DFT results

Task: estimate the HSE06 result for copper chromium disulfide (P-3m1) (remark: another spin order may be lower).
Answer: magnetic moment 3.0 μB/formula unit

Task: estimate the r²SCAN+rVV10 result for InGa3N4 (Pmn21).
Answer: net moment per formula unit 0.00 μB

Q: What does r2SCAN give for Cu2Fe (Fm-3m) (remark: another spin order may be lower)?
A: The net magnetic moment is 3.16 μB per formula unit.

Task: estimate the r²SCAN+rVV10 result for MgSrTe2 (P2/m).
Answer: total magnetic moment 0.00 μB per formula unit

Task: estimate the r²SCAN+U result for PaFeTlO5 (P-1).
Answer: magnetic moment per formula unit 0.00 μB

Q: What does LDA give for cobalt blue (CoAl2O4) (remark: not the ground state)?
A: The total magnetic moment is 3.00 μB per formula unit.

Q: What does vdW-DF3-opt2 give for Bi2HgB8N8 (R-3m)?
A: The total magnetic moment per formula unit is 0.00 μB.

Q: What does HSE06 give for manganese monoarsenide (Fm-3m)?
A: The magnetic moment per formula unit is 4.01 μB.

Task: estimate the r²SCAN+U result for FeSr2BaO5 (Immm).
Answer: magnetic moment 4.00 μB per formula unit

Q: What does PBEsol give for SrAgBi (P63/mmc)?
A: The total spin moment per formula unit is 0.00 μB.

Q: What does PBE give for VPtLa2O6 (P4/mmm) (remark: another spin order may be lower)?
A: The total magnetic moment is 1.94 μB/formula unit.

Task: estimate the r²SCAN+U result for aluminium orthovanadate (C2/m).
Answer: magnetic moment 0.00 μB per formula unit

Task: estimate the r²SCANh result for Ag31AuS8O32Te8 (R3).
Answer: net magnetic moment 0.00 μB/formula unit

Task: estimate the r2SCAN result for ScZr3Sb2 (P4mm).
Answer: total magnetic moment 0.00 μB/formula unit

Task: estimate the r2SCAN result for CaSrNaSiO4F (Fmmm).
Answer: magnetic moment per formula unit 0.00 μB

Task: estimate the r²SCAN+rVV10 result for LiDy2TaO6 (P21/c) (remark: 4f moments left out).
Answer: net moment per formula unit 0.00 μB

Task: estimate the r²SCAN+rVV10 result for Zr2Bi (I4/mmm).
Answer: net magnetic moment 0.00 μB/formula unit

Task: estimate the r2SCAN result for Sr3Co2N3 (I4/mmm).
Answer: net moment 0.00 μB/formula unit

Task: estimate the optB86b-vdW result for silver(I) cyanate (P21/m).
Answer: net magnetic moment 0.00 μB per formula unit

Task: estimate the r²SCAN+rVV10 result for AlIn4CuSe8 (P-42m).
Answer: magnetic moment 0.00 μB/formula unit

Q: What does r2SCAN give for NiCo4La (Cmmm)?
A: The total spin moment is 6.5 μB/formula unit.

Q: What does r2SCAN give for Mg6Li (P63/m)?
A: The magnetic moment is 0.00 μB/formula unit.

Q: What does HSE06 give for Cr4CuZnSe8 (F-43m)?
A: The total magnetization per formula unit is 11.20 μ_B.

Task: estimate the r2SCAN result for LiSi4C2N3 (Cmc21).
Answer: total spin moment 0.00 μB/formula unit

Task: estimate the r²SCAN+rVV10 result for In4HgP4S (R3m).
Answer: net magnetic moment 0.00 μB/formula unit

Task: estimate the r2SCAN result for BaPd4O8 (R-3m).
Answer: total magnetic moment per formula unit 0.00 μB

Q: What does PBEsol give for grattarolaite (Fe3PO7) (remark: not the ground state)?
A: The magnetic moment is 14.98 μB/formula unit.

Task: estimate the r2SCAN result for Nb3Zr2Hf3N8 (Cmme).
Answer: total spin moment per formula unit 0.00 μB

Task: estimate the PBE result for KMnI3 (Pnma).
Answer: net magnetic moment 0.00 μB per formula unit

Task: estimate the PBE result for Co9Pr2B6 (R-3m) (remark: 4f moments left out).
Answer: net moment 0.00 μB/formula unit

Task: estimate the WC result for Fe2MnSi (P4/mmm).
Answer: magnetic moment per formula unit 5.41 μB

Task: estimate the r2SCAN result for Gd15BiO24 (R3) (remark: the magnetic order is undecided).
Answer: total magnetic moment 7.00 μB/formula unit